Mg6Ni intermetallic (space group P-1) by r2SCAN => energy above hull 31 meV/atom, cohesive energy 2.15 eV/atom, states at Fermi level 0.31 per eV per atom, unenhanced Sommerfeld coefficient 5.04 mJ/(mol K²), density 2.47 g/cm³